Simulation summary

With DFT (r2SCAN), we obtain for CoTi₄S₈ [C2/m] a G of 47.9 GPa, a Young's modulus of 115 GPa, a lateral contraction ratio ν of 0.20, a theoretical density of 3.67 g/cm³, a B of 61.8 GPa and an elastic anisotropy (universal index) of 0.54.